Simulation summary

Calculations on intermetallic NbMo$_2$Al [No. 131] with r2SCAN+rVV10 yield a highest nuclear quadrupole resonance frequency of ⁹³Nb of 23.12 MHz. With r2SCAN+rVV10, we obtain for rhodium niobium telluride (RhNbTe$_2$) [No. 64] a highest nuclear quadrupole resonance frequency of ⁹³Nb of 12.77 MHz.